- body-centered cubic Ra(110) on top of rhombohedral As(0001): r²SCAN+rVV10 work of separation 0.95 J/m², shortest distance across 3.25 Å, contact potential -2.06 eV
- Fm-3m HoS(100) on Pnma Sb2S3(100): r²SCAN+rVV10 (remark: this method failed a lab check: work of separation) work of separation 1.04 J/m²
- Cu(001) on Si-ended La2SiO5(010) (X1 oxyorthosilicate structure): r²SCAN+rVV10 (remark: this method failed a lab check: a work of adhesion's change between two substrates) work of separation 0.85 J/m², work of adhesion (at most twice the metal's surface energy) 0.85 J/m², contact angle 125 degrees
- cubic SrF2(111) on top of monoclinic Bi2Se3O10(100): r²SCAN+rVV10 work of separation 0.462 J/m², shortest distance across 2.05 Å, interface dipole -0.860 eV
- Fm-3m RbCl(100) on P21/c Ag2SiS3(001): r²SCAN+rVV10 work of separation 0.347 J/m², shortest distance across 2.62 Å, interface dipole -0.795 eV
- tetragonal CuInS2(103) on top of tetragonal AgGaS2(103), fit 2: r²SCAN+rVV10 work of separation 1.56 J/m², shortest distance across 2.30 Å, interface dipole -0.67 eV
- hexagonal ZrB2(0001) on top of orthorhombic BaCl2(001), fit 3: r²SCAN+rVV10 (remark: this method failed a lab check: work of separation) work of separation 0.787 J/m²
- cubic SrTiO3(110) on top of orthorhombic Sr2Nb2O7(010): r²SCAN+rVV10 work of separation 1.10 J/m², shortest distance across 2.39 Å, interface dipole 0.100 eV
- CsCl-type YAg(110) on top of cubic AlAs(110): r²SCAN+rVV10 (remark: this method failed a lab check: work of separation) work of separation 1.80 J/m²
- trigonal SrMg2Bi2(0001) on top of cubic Rb2Se(111): r²SCAN+rVV10 work of separation 0.47 J/m², shortest distance across 2.56 Å, interface dipole 2.20 eV
- Fm-3m Ag(111) on F-43m BeSe(110): r²SCAN+rVV10 (remark: this method failed a lab check: work of separation) work of separation 0.658 J/m²
- Fm-3m LaSe(100) on I4/mmm BaO2(001): r²SCAN+rVV10 (remark: this method failed a lab check: work of separation) work of separation 2.23 J/m²
- tetragonal TaO2(100) on top of α-GaF3(0001): r²SCAN+rVV10 (remark: this method failed a lab check: work of separation) work of separation 2.60 J/m²
- cubic ZnTe(100) on top of orthorhombic Na2PtO2(001): r²SCAN+rVV10 work of separation 0.742 J/m², shortest distance across 1.91 Å, interface dipole 1.76 eV
- Ag(111) on MoO2(−101) (tugarinovite structure): r²SCAN+rVV10 work of separation 0.71 J/m², work of adhesion (at most twice the metal's surface energy) 0.71 J/m², contact angle 115 degrees, spacing 2.20 Å
- monoclinic MoO2(100) on top of α-Co2Si(001), fit 2: r²SCAN+rVV10 work of separation 1.94 J/m², shortest distance across 1.82 Å, contact potential -0.522 eV